Simulation summary

Calculations on CaLa7Mn8O24 [Pm-3m] with r²SCAN+U yield an energy above hull of 38 meV/atom, a states at Fermi level of 0.07 per eV per atom, an unenhanced Sommerfeld coefficient of 6.8 mJ/(mol K²) and a density of 6.48 g/cm³. Calculations on Ag3Al5S9 [P21] with a learned potential, harmonic, at constant volume, without any electrons' part, on a structure that the potential relaxed and DFT didn't yield a harmonic heat capacity at 298 K by a learned potential of 366 J/(mol K). Calculations on the Sc-Ru-Al compound Sc2RuAl [Fm-3m, #225] with PBEsol+DMFT yield an electronic heat capacity coefficient γ of 5.612 mJ/(mol K²). With DFT-r2SCAN, we obtain for the manganese nickel copper nitride MnNi2CuN [P4/mmm, #123] an energy above hull of 56 meV/atom, a cohesive energy of 4.42 eV/atom, a states at Fermi level of 0.37 per eV per atom, an unenhanced Sommerfeld coefficient of 4.30 mJ/(mol K²) and a density of 7.74 g/cm³. Calculations on the hafnium zirconium zinc nitride Hf2ZrZnN [Cmcm, #63] with DFT-r2SCAN yield an energy above hull of 3 meV/atom, a cohesive energy of 5.92 eV/atom, a states at Fermi level of 0.68 per eV per atom, an unenhanced Sommerfeld coefficient of 8.00 mJ/(mol K²), a density of 10.59 g/cm³ and a formation energy with spin-orbit coupling of -0.987 eV/atom. Calculations on the zinc vanadium oxide ZnV2O6 [Pbcn, #60] with r²SCAN+U, harmonic, at constant volume yield a harmonic heat capacity at 298 K by r2SCAN+U of 162.9 J/(mol K). With PBEsol+DMFT, we obtain for the Ni-Ag compound Ni3Ag [Pm-3m, #221] (at the lattice parameters of Ni3In) an electronic heat capacity coefficient γ of 79.52 mJ/(mol K²). Calculations on melt-quenched amorphous Ta21.7Nb6.9O71.4 with r²SCAN+rVV10 (remark: a learned potential made the glass) yield a vibrational entropy at 300 K of 2.44 k_B per atom and a zero-point energy of 71.4 meV/atom. With DFT-r2SCAN, we obtain for the Fe-Rh-Ir compound Fe3RhIr3 [P63/m, #176] an energy above hull of 103 meV/atom, a cohesive energy of 5.91 eV/atom, a states at Fermi level of 0.74 per eV per atom, an unenhanced Sommerfeld coefficient of 12.18 mJ/(mol K²), a density of 14.98 g/cm³ and a formation energy with spin-orbit coupling of -0.085 eV/atom. Calculations on the Ni-Au-In compound NiAu5In4 [C2/m, #12] with DFT-r2SCAN yield an energy above hull of 24 meV/atom, a cohesive energy of 3.34 eV/atom, a states at Fermi level of 0.38 per eV per atom, an unenhanced Sommerfeld coefficient of 9.0 mJ/(mol K²), a density of 12.22 g/cm³ and a formation energy with spin-orbit coupling of -0.206 eV/atom. Calculations on the La-Ga-Sn compound LaGa2Sn [P4/mmm, #123] with DFT-r2SCAN yield an energy above hull of 132 meV/atom, a cohesive energy of 3.73 eV/atom, a states at Fermi level of 0.56 per eV per atom, an unenhanced Sommerfeld coefficient of 5.28 mJ/(mol K²), a density of 6.91 g/cm³ and a formation energy with spin-orbit coupling of -0.514 eV/atom. Calculations on Ba2PtHfO6 [Fm-3m] with DFT-r2SCAN yield an isochoric heat capacity (50 K) of 41 J/(mol K), an isochoric heat capacity (100 K) of 102 J/(mol K), an isochoric heat capacity (200 K) of 170 J/(mol K), an isochoric heat capacity (298 K) of 202 J/(mol K), an isochoric heat capacity (600 K) of 235 J/(mol K) and an isochoric heat capacity (1000 K) of 244 J/(mol K).